r2SCAN predicts that Al₆MoTi [#123] has a crystal density of 4.19 g/cm³, an E_compound − E_competing phases of -1 meV atom⁻¹, a cohesive energy of 4.38 eV/atom and a density of states at the Fermi energy of 0.22 per eV per atom.
r2SCAN predicts that Na4Al3Ti3O12Cl [P-43n] has a crystal density of 2.32 g/cm³, an E_compound − E_competing phases of 37 meV atom⁻¹ and a cohesive energy of 5.74 eV/atom.
r2SCAN predicts that La4Cu4O9 [R3m] has a crystal density of 5.46 g/cm³, an E_compound − E_competing phases of 56 meV atom⁻¹ and a cohesive energy of 5.75 eV/atom.
r2SCAN predicts that Ca₄Fe₂O₁₁Ti₂ [#9] has a crystal density of 4.02 g/cm³, an E_compound − E_competing phases of 13 meV atom⁻¹ and a cohesive energy of 6.02 eV/atom.
r2SCAN predicts that LaAcNiO4 [Cmc21] has a crystal density of 7.80 g/cm³, an E_compound − E_competing phases of 325 meV atom⁻¹ and a cohesive energy of 5.98 eV/atom.
PBEsol gives Sc₂Si [#194] a crystal density of 3.542 g/cm³, a mean nearest-neighbour (NN) spacing of 2.774 angstrom, an a of 4.679 angstrom, a lattice parameter c of 5.835 angstrom and a ⟨dNN⟩ (Si site, 11-fold coordination) of 2.942 angstrom.
r2SCAN+U gives F₄LiMo [#65] a crystal density of 4.14 g/cm³.
r2SCAN gives HoAl [Pbcm] a crystal density of 6.96 g/cm³, an E_compound − E_competing phases of -16 meV atom⁻¹ and a density of states at the Fermi energy of 0.57 per eV per atom. When it is measured, the density is 6.892 g/cm³ (X-ray density).
r2SCAN+U+rVV10 predicts that Cs3FeCl4F2 [P4/mmm] has a crystal density of 3.95 g/cm³.
r2SCAN+rVV10 predicts that CsMn2AsS [Cmcm] has a crystal density of 4.65 g/cm³, an E_compound − E_competing phases of -41 meV atom⁻¹ and a cohesive energy of 3.75 eV/atom.
PBE predicts that ORbTl [#12] has a crystal density of 6.22 g/cm³ and a cohesive energy of 2.89 eV/atom.
r2SCAN gives CsMo₂O₈V [#164] a crystal density of 3.71 g/cm³ and a cohesive energy of 5.59 eV/atom.
r2SCAN gives RbIO₃ (rubidium iodate) [#217] a crystal density of 4.63 g/cm³, an E_compound − E_competing phases of -110 meV atom⁻¹ and a cohesive energy of 3.11 eV/atom. As measured, RbIO3 (perovskite type) has a density of 4.68 g/cm³ (X-ray cell volume).
r2SCAN+rVV10 gives Bi₄BrI₃ [#36] a crystal density of 6.92 g/cm³, an E_compound − E_competing phases of 14 meV atom⁻¹ and a cohesive energy of 2.38 eV/atom.
r2SCAN gives Ba₂Ru₃Zn₁₄ [#166] a crystal density of 7.50 g/cm³, an E_compound − E_competing phases of 46 meV atom⁻¹, a cohesive energy of 2.46 eV/atom and a density of states at the Fermi energy of 0.43 per eV per atom.
r2SCAN+U predicts that Mn₂As₂O₇ (manganese(II) diarsenate) [#162] has a crystal density of 3.84 g/cm³.
PBEsol gives WVN2 [P-6m2] a crystal density of 11.78 g/cm³, a mean nearest-neighbour (NN) spacing of 2.104 angstrom, an a of 2.802 angstrom, a lattice parameter c of 5.448 angstrom and a ⟨dNN⟩ (W site, 6-fold coordination) of 2.137 angstrom.
r2SCAN predicts that Li₂N₅Ti₄ [#164] has a crystal density of 4.56 g/cm³, an E_compound − E_competing phases of 26 meV atom⁻¹, a cohesive energy of 5.78 eV/atom and a density of states at the Fermi energy of 0.26 per eV per atom.
r2SCAN gives RhSbTa [#62] a crystal density of 12.85 g/cm³, a cohesive energy of 5.53 eV/atom and a density of states at the Fermi energy of 0.30 per eV per atom.
r2SCAN+rVV10 predicts that Rh3TlBi2 [P6/mmm] has a crystal density of 12.33 g/cm³, an E_compound − E_competing phases of 68 meV atom⁻¹, a cohesive energy of 4.23 eV/atom and a density of states at the Fermi energy of 0.38 per eV per atom.
r2SCAN+rVV10 gives At₂ClI [#6] a crystal density of 5.90 g/cm³.
r2SCAN predicts that half-Heusler titanium cobalt antimonide has a crystal density of 7.57 g/cm³, an E_compound − E_competing phases of -280 meV atom⁻¹ and a cohesive energy of 4.64 eV/atom.
vdW-DF3-opt2 gives As₂ClGa₃S [#160] a crystal density of 4.29 g/cm³ and a density of states at the Fermi energy of 0.027 per eV per atom.
r2SCAN predicts that LiScTl [P-6m2] has a crystal density of 6.88 g/cm³, an E_compound − E_competing phases of 6 meV atom⁻¹, a cohesive energy of 2.88 eV/atom and a density of states at the Fermi energy of 0.42 per eV per atom.